SrLa2Mn2O7 (space group I4/mmm) was studied in r2SCAN+U, where its interband ε2 (3 eV) equals 0.85 and its interband ε2 (5 eV) equals 1.3.